DFT results

* Ti2CSb in P63/mmc, No. 194: r²SCAN electron-phonon resistivity at 300 K along the direction of highest conductivity 22.47 μΩ·cm
* AlRe in P4/nmm, No. 129: r²SCAN electron-phonon resistivity at 300 K along the direction of highest conductivity 31.81 μΩ·cm, electrical resistivity anisotropy ratio (max/min) 1.29, ρph(77 K) from Ziman's formula with r2SCAN 4.77 μΩ·cm, phonon-limited temperature coefficient of resistivity α (r2SCAN, 300 K) 0.378 % per K, Drude mean free time of electrons at 300 K from the r2SCAN functional 32.9 fs, ħω_p (r²SCAN) 2.08 eV